Cr₂GaGe (space group I4/mcm) was studied in r²SCAN, where its conventional cell volume (Z = 8) equals 489.0 Å³ and its volume per atom equals 15.28 Å³.
Zr2RuRh (space group Fm-3m) was studied in PBEsol, where its cell volume (Z = 4) equals 272.9 Å³.
Within r²SCAN, RbBr₃ (rubidium tribromide) (space group Pnma) is found to have a unit cell volume of 577.1 Å³, a number of atoms in the cell of 16 and a volume per atom of 36.07 Å³.
LaN (lanthanum mononitride) (space group I4mm) was studied in r²SCAN, where its unit cell volume (Z = 2) equals 75.20 Å³ and its volume per atom equals 18.80 Å³.
Zn2GaBiO6 (space group R3) was studied in PBEsol+D3(BJ), where its conventional cell volume (hexagonal axes) equals 332.0 Å³ and its number of atoms in the cell equals 30.
Within MACE-MPA-0 (machine-learned potential), HfV2Pd2 (space group Cmcm) is found to have a unit-cell volume (20 atoms) of 313.6 Å³.
Li₁₄Cd₄O₉ (space group C2/m) was studied in HSE06, where its conventional cell volume (Z = 2) equals 583.2 Å³.
CoAgAl (space group P3m1) was studied in EAM (force field), where its volume of the conventional unit cell equals 44.80 Å³, its number of formula units Z equals 1 and its volume per atom equals 14.93 Å³.
Within HSE06, Hf₄RuAl (space group I422) is found to have a volume of the unit cell (Z = 2) of 236.6 Å³.
Within r²SCAN+U+rVV10, Co(H₂PO₄)₂·2H₂O (space group P2₁/c) is found to have a unit cell volume of 367.9 Å³, a number of formula units Z of 2 and a volume per atom of 8.760 Å³.
Within PBEsol, TaNb3Si4C8 (space group I-4m2) is found to have a conventional cell volume (32 atoms) of 391.4 Å³.
AgCuBeSnTe₄ (space group I4̄) was studied in HSE06+D3, where its conventional cell volume equals 433.3 Å³ and its number of atoms in the cell equals 16.
Within r²SCAN, HfMnGe (space group Pnma) is found to have a unit cell volume of 197.9 Å³ and a number of atoms in the cell of 12.
Within PBEsol, ordered Cs₀.₇₅K₀.₂₅ (space group Fm3̄m) is found to have a unit cell volume of 1550 Å³ and a number of atoms in the cell of 16.
Within r²SCAN, PtAg2Au2 (space group P-1) is found to have a volume of the conventional unit cell of 169.5 Å³ and a number of formula units Z of 2.
Sr₃Ca₃Zn₄Ga₂ (space group P3m1) was studied in MACE-MPA-0 (machine-learned potential), where its unit cell volume equals 330.9 Å³, its number of atoms in the cell equals 12 and its volume per atom equals 27.57 Å³.
Within r²SCAN, HfZr2N3 (space group Cm) is found to have a volume of the unit cell (Z = 4) of 285.8 Å³.
Within MACE-MPA-0 (machine-learned potential), Pb2Cd2S3Te (space group P4mm) is found to have a volume of the conventional unit cell of 221.8 Å³, a number of formula units Z of 1 and a volume per atom of 27.73 Å³.
Within PBEsol, TiMnCo6 (space group P4/mmm) is found to have a conventional cell volume of 83.94 Å³, a number of atoms in the cell of 8 and a volume per atom of 10.49 Å³.
Within r²SCAN, Sc₄Pd₃PtZn₂ (space group Cm) is found to have a volume of the unit cell of 359.6 Å³ and a number of atoms in the cell of 20.
RbBF₄ (rubidium fluoroborate) (space group Pnma) was studied in r²SCAN, where its cell volume equals 363.1 Å³ and its number of formula units Z equals 4.
Within PET-OMat-S (machine-learned potential), MnO (manganous oxide) (space group R3̄m) (remark: doubtful) is found to have a volume of the unit cell (hexagonal axes) of 69.01 Å³ and a number of atoms in the cell of 6.
Within LDA, ordered Hf₀.₅Zr₀.₅S₂ (space group P3̄m1) is found to have a unit cell volume of 247.6 Å³ and a number of atoms in the cell of 12.
Within r²SCAN, ordered Cs₀.₅K₀.₅F (space group R3̄m) is found to have a unit-cell volume (hexagonal axes, 12 atoms) of 272.9 Å³ and a volume per atom of 22.74 Å³.